DFT results

formula, symmetry, method, result
Heusler Mn2VGa, Fm-3m, BLYP, unit cell volume (Z = 4) 204.3 Å³; volume per atom 12.77 Å³
ordered W₀.₂₅Mo₀.₇₅S₂, "Pmm2, no. 25", PET-OMat-S+D3(BJ) (machine-learned potential), unit cell volume 210.4 Å³; number of atoms in the cell 12
Ti₂CdC MAX phase, -, DFT-r2SCAN, unit cell volume (8 atoms) 119.4 Å³
Ag2SiTe3, Cm, SevenNet-l3i5 (machine-learned potential), unit cell volume (Z = 2) 373.6 Å³; volume per atom 31.14 Å³
CsCl-type LaAg, "Pm3̄m, no. 221", DFT-r2SCAN, unit cell volume (Z = 1) 55.58 Å³
CaGe₃Se₄, "R3m, no. 160", HSEsol, unit cell volume (hexagonal axes) 566.4 Å³; number of formula units Z 3; volume per atom 23.60 Å³
Ba₃CoRuO₆, "C2/c, no. 15", PBE+U, unit cell volume 693.4 Å³; number of atoms in the cell 44
SrCaPI, "Pmm2, no. 25", PBE+D3(BJ), unit cell volume (Z = 1) 165.8 Å³; volume per atom 41.44 Å³
K2TiOF4, P4mm, DFT-HSE06, unit cell volume (Z = 1) 139.0 Å³
Ba₂CdWO₆, "P3̄m1, no. 164", DFT-HSE06, unit cell volume 172.4 Å³; number of formula units Z 1
HfZrCu2Ge4, P4mm, DFT-r2SCAN, unit cell volume 130.6 Å³; number of formula units Z 1
Fr2Li3Br5, C2/m, r²SCAN+D3(BJ)-ATM, unit cell volume (Z = 2) 633.9 Å³
Fe₅Ni₆Ge, "C2/m, no. 12", DFT-r2SCAN, unit cell volume (24 atoms) 271.9 Å³; volume per atom 11.33 Å³
LaMg₂ZnP₃, "P6₃/mmc, no. 194", DFT-r2SCAN, unit cell volume (14 atoms) 317.4 Å³
YAl3InN5, Imm2, DFT-PBEsol, unit cell volume (Z = 2) 208.5 Å³
NiFeHTeO₆, "P2₁, no. 4", r²SCAN+U, unit cell volume (20 atoms) 196.2 Å³; volume per atom 9.810 Å³
TiTaSi₂, "P6̄m2, no. 187", DFT-r2SCAN, unit cell volume 61.35 Å³; number of formula units Z 1; volume per atom 15.34 Å³
Mo₆AlSi, "Pm3̄, no. 200", SevenNet-l3i5 (machine-learned potential), unit cell volume 121.1 Å³; number of formula units Z 1
SmRuSi, "P4/nmm, no. 129", DFT-r2SCAN, unit cell volume (Z = 2) 120.2 Å³; volume per atom 20.03 Å³
TaRh₃B, "Pm3̄m, no. 221", DFT-r2SCAN, unit cell volume 67.25 Å³; number of formula units Z 1
Mn₂OBr₂, "I4̄m2, no. 119", r²SCAN+U, unit cell volume (10 atoms) 233.0 Å³
Ta₃SiBi₂, "Cm, no. 8", r²SCAN+rVV10, unit cell volume 3308 Å³; number of formula units Z 24
Na₃PtIn₃O₈, "R3̄m, no. 166", DFT-r2SCAN, unit cell volume (hexagonal axes) 582.3 Å³; number of formula units Z 3
Ca2NF, P-3m1, SevenNet-0+D3(BJ) (machine-learned potential), unit cell volume (4 atoms) 62.00 Å³